First-principles data

r2SCAN run on GaSi3C3N (Pmm2) finished: calculated band gap = 1.75 eV
LDA run on Ca2MnBiO6 (C2/m) (remark: not the ground state) finished: calculated band gap = 0.00 eV
r2SCAN+rVV10 run on C14H26CdN2O12 (P-1) finished: calculated band gap = 3.13 eV
HSE06 run on Ba2Se3 (Cmc21) finished: calculated band gap = 2.10 eV